At the r²SCAN+rVV10 level, Ni2VO4 (nickel vanadium oxide) (P2/m, #10) shows a magnetic moment per formula unit of 5.00 μB.

At the LDA level, LaFeO3 (lanthanum iron oxide) (Pm-3m, #221) (remark: another spin order may be lower) shows a magnetic moment per formula unit of 2.57 μB.

At the r²SCAN+rVV10 level, C6H4O4N2·H2O (P-1) shows a magnetic moment per formula unit of 0.00 μB.

At the rVV10 level, layered perovskite O4RuSr2 (I4/mmm, #139) (remark: in its own antiferromagnetic order) shows a magnetic moment per formula unit of 0.00 μB.

According to r²SCAN+U, CsBa2Ti2F11 (cesium barium titanium fluoride) (I-4m2, #119) has a magnetic moment per formula unit of 2.00 μB.

According to r²SCAN+rVV10, Br2CsLuSe (Pnma, #62) has a magnetic moment per formula unit of 0.00 μB.

At the r²SCAN+rVV10 level, Bi24C13 (P-3, #147) shows a magnetic moment per formula unit of 0.00 μB.

According to WC, the Mg-Co-Ir-Sn compound MgCoIrSn (F-43m, #216) has a magnetic moment per formula unit of 0.26 μB.

According to r2SCAN, FeS (iron sulfide) (P4_2/mnm, #136) has a magnetic moment per formula unit of 0.00 μB.

According to r²SCAN+D3(BJ), C4H10Br2CuN10 (P-1, #2) has a magnetic moment per formula unit of 1.00 μB.

According to r2SCAN, Li2NiPbO4 (lithium nickel lead oxide) (P2/m, #10) (remark: another spin order may be lower) has a magnetic moment per formula unit of 2.0 μB.

At the HSE06 level, Ni2PdO4 (nickel palladium oxide) (Cmmm, #65) shows a magnetic moment per formula unit of 0.00 μB.

At the r2SCAN level, Li4NiAl4Si4 (lithium nickel aluminum silicide) (P-43m, #215) shows a magnetic moment per formula unit of 0.00 μB.

At the r²SCAN+rVV10 level, CsKZn2As2 (P-3m1) shows a magnetic moment per formula unit of 0.00 μB.

According to AM05, YCu2O4 (yttrium copper oxide) (I4_1/a, #88) (remark: doubtful: the run may have ended in a false, metastable or unconverged electronic or spin state) has a magnetic moment per formula unit of 0.00 μB.

According to PBE, ScO (scandium oxide) (Fm-3m, #225) has a magnetic moment per formula unit of 0.00 μB.

At the r²SCAN+U level, CsPbNpCl6 (cesium lead neptunium chloride) (Imma, #74) shows a magnetic moment per formula unit of 0.00 μB.

According to r2SCAN, NaIr4Ga2 (P42/mnm) has a magnetic moment per formula unit of 1.52 μB.

According to r²SCAN+U, Fe3Al2Si3O12 (Ia-3d) (remark: the magnetic order is undecided) has a magnetic moment per formula unit of 0.00 μB.

At the r²SCAN+rVV10 level, CuNi4Se5 (copper nickel selenide) (Cmcm, #63) shows a magnetic moment per formula unit of 0.00 μB.

According to rev-vdW-DF2, Al5CoCu2NiRu (Amm2, #38) has a magnetic moment per formula unit of 0.08 μB.

According to r²SCAN+U, Ba2CuO3 (Immm) has a magnetic moment per formula unit of 0.00 μB.

According to r2SCAN, AmZn3P3 (Cmcm) has a magnetic moment per formula unit of 0.00 μB.

According to r2SCAN, Fe13Ge2 (iron germanide) (C2/m, #12) has a magnetic moment per formula unit of 33.30 μB.